SnGa2GeP4 in Fmm2, lattice parameters set to SnIn2GeP4 values by r2SCAN → density of states N(E) averaged over approximately EF ± 0.2 eV 0.270 states/eV per atom
Sc2Ni7 in P6_3/mmc by r2SCAN → Ni–Ni nearest-neighbor distance 2.36 Å, NN Sc–Ni separation 2.70 Å
cubic Co2MnAl(110) deposited on W(110) (Im-3m) by r2SCAN+rVV10 → ideal work of separation 5.49 J m-2, shortest nearest-neighbour distance across the interface 2.48 Å, V_CPD -0.00183 eV
orthorhombic Ca2Ge(001) with a hexagonal Ta2AlC(0001) overlayer by r2SCAN+rVV10 with HSE06 band edges (remark: this method failed a lab check: a barrier's change between two metals on one substrate) → Schottky barrier to the conduction band 0.67 eV, Schottky barrier to the valence band 0.03 eV
LaYO3 in P2_1/m by r2SCAN → specific heat (300 K) 0.379 J/(g K)
Nb3ICl7 in P3m1 by r2SCAN+rVV10 → B0 24 GPa
Li2CaI4 in C2/m by HSE06+BSE → binding energy of the lowest zero-momentum exciton 0.827 eV, lowest dipole-allowed exciton energy 4.683 eV, n(589 nm) with excitonic effects 2.021
KNaC2 in Pnma, (010) surface, 13.6 Å film by HSE06 → mean nearest-neighbor separation 1.990 Å, film thickness measured between the outermost atomic centers 11.52 Å, minimum atomic pair distance r_min 1.253 Å
Y3Rh2PdSn3 in P-62m by r2SCAN → CIELAB lightness L* 76, a* (CIELAB colour) 1, b* value 6, C* 6
Ba2Al2Si3 in C2/m by r2SCAN → average volume of barium atoms by Bader partitioning 28.6 Å3, average volume of aluminum atoms by Bader partitioning 10.5 Å3, average volume of silicon atoms by Bader partitioning 37.0 Å3
2H-WTe2 in P6_3/mmc by r2SCAN+rVV10 (remark: with spin-orbit coupling) → energy relative to competing phases 43 meV/atom
TiSnS3Se, two-dimensional (2D) nanosheet by LDA (remark: doubtful) → E_vac − E_CBM 5.75 eV
Rb3Be2F8 in R-3m by r2SCAN → occupation n_4p per Rb atom 6.0, occupied Rb 4p band center relative to the Fermi level -6.38 eV, occupation n_2p per F atom 5.6, occupied F 2p band center relative to the Fermi level -1.25 eV
LiMnHfSe4 in Imma by r2SCAN → magnetization M 0.00 μB per atom
Cu2HgSnSe2S2 in Fmm2 by GW (G₀W₀@HSE06) → QP renormalization factor Z_VBM 0.72, QP weight at the CBM 0.76
CuCrHfS4 in Imma by r2SCAN → B0 92 GPa
Fr2GeF6 in P-3m1 by r2SCAN → electron band mass 0.46 m0
amorphous CaZrO3 on GaN by r2SCAN with hybrid band edges (remark: a learned potential made the glass; this method failed a lab check: barrier for electrons) → conduction band offset (CaZrO3 relative to GaN) 1.67 eV
AlB2-type VB2 in P6/mmm by PBEsol → c-axis resistivity scaling figure of merit (ρ0λ) 6.279 10⁻¹⁶ Ω m²
Ta2W2O11 in R-3m by rVV10 → electron band mass 0.71 m0
AlN, Al-site Be next to Al-site Mg (BeAl–MgAl) by HSE06 → pair binding energy (isolated defects minus complex) for EF at the VBM 0.22 eV, pair binding energy (isolated defects minus complex) for EF at midgap -0.55 eV, pair binding energy (isolated defects minus complex) for EF at the CBM -0.55 eV, pair binding energy (isolated defects minus complex) for neutral defects 0.17 eV
RbLa2Ti2TaO10 in P4mm by r2SCAN shifted to the HSE06 gap → ordinary refractive index at 589 nm 2.07, refractive index along the c axis at 589 nm 2.13
TbNi3Ga2 in P6/mmm by r2SCAN → ε1 at 633 nm -7.7, imaginary part of the dielectric constant at a wavelength of 633 nm 23
Ag3Au2Zn9 in C2/m by r2SCAN → V/N 15.8 Å³/atom
TiCrMnC in P4/nmm by r2SCAN (remark: the magnetic order is undecided) → highest magnetic moment on any atom 3.65 μ_B, magnetisation μ0M 0.00 T, modulus of the electron spin polarization P(EF) 0.00 %
amorphous 68.4SiO2·31.6La2O3 by HSE06 (remark: a learned potential made the glass) → calculated E_gap (incl. tail states) 5.660 eV
CaMgAuGa in Amm2 by r2SCAN → imaginary part of the interband dielectric function at 3 eV 11, imaginary part of the interband dielectric function at 5 eV 3.3
Rb2Pb2Ge2O7 in P-3m1 by r2SCAN shifted to the HSE06 gap → refractive index n (λ → ∞) 1.87, clamped-ion dielectric permittivity ε(∞) 3.50, real refractive index (589 nm) 1.92, zero-frequency electronic birefringence Δn(0) 0.036, refractive-index anisotropy at 589 nm 0.049, Vd 23
MnSn2 in I4/mcm by revPBE+D3 → ΔHf -0.09 eV atom⁻¹; vs measured: formation enthalpy = -27.4 kJ/mol (tetragonal, 298 K)
C16H12N4O2S in P-1 by r2SCAN+rVV10 → electric field gradient Vzz at S 20.1 ×10²¹ V/m², η of the EFG at S 0.03, absolute value of eQV_zz/h at the sulfur nucleus 33.8 MHz, highest ν_NQR(S) 16.9 MHz
La3SbSe2 in P-3m1 by HSE06 → calculated electronic band gap 0.00 eV
LiNiAsO4 in Imma by r2SCAN+U → calculated electronic band gap 3.44 eV